Simulation summary

DFT-r2SCAN gives rhombohedral SrY(BO3)2 [R-3] a Sr 4d contribution to N(EF) in states per eV per Sr atom of 0.061, an Y 4d contribution to N(EF) in states per eV per Y atom of 0.13, a B 2p contribution to N(EF) in states per eV per B atom of 0.008 and an O 2p contribution to N(EF) in states per eV per O atom of 0.88.
DFT-r2SCAN gives pyrochlore samarium zirconate an average self-force constant of Sm of 172 N/m, an average self-force constant of Zr of 341 N/m and an average self-force constant of O of 184 N/m.